[r2SCAN+rVV10] BaCuNpSe4 (space group P21/m): cohesive energy = 4.61 eV/atom, density = 7.08 g/cm³, formation energy with spin-orbit coupling = -1.445 eV/atom
[r2SCAN+rVV10] AgNpS4Y (space group Imma): cohesive energy = 5.18 eV/atom, density = 5.31 g/cm³
[r2SCAN+rVV10] Sr5As2 (space group C2/c): cohesive energy = 3.18 eV/atom, density = 3.82 g/cm³
[AFQMC] HgZnSSe (space group Pmm2): cohesive energy = 2.437 eV/atom
[r2SCAN+rVV10] BrIK (space group I4/mmm): cohesive energy = 2.57 eV/atom, density = 3.48 g/cm³, formation energy with spin-orbit coupling = -1.281 eV/atom
[AFQMC] Al2O5SrZn (space group C2): cohesive energy = 5.437 eV/atom
[r²SCAN] BaSr2 (space group I4/mmm): cohesive energy = 1.86 eV/atom, density = 2.88 g/cm³
[r²SCAN] F4Na2Pd (space group P21/c): cohesive energy = 3.73 eV/atom, density = 4.04 g/cm³
[r2SCAN+rVV10] AsBa8N2 (space group C2/m): cohesive energy = 3.35 eV/atom, density = 3.42 g/cm³
[r2SCAN+rVV10] CuITh (space group P-3m1): cohesive energy = 4.71 eV/atom, density = 7.95 g/cm³, formation energy with spin-orbit coupling = -0.732 eV/atom
[r2SCAN+rVV10] Cs3NpTe6Y2 (space group C2/m): cohesive energy = 4.17 eV/atom, density = 5.51 g/cm³, formation energy with spin-orbit coupling = -1.571 eV/atom